## BaNiH3 [P63/mmc]
r²SCAN results
mass that the first step gives off as H2: 0.51 %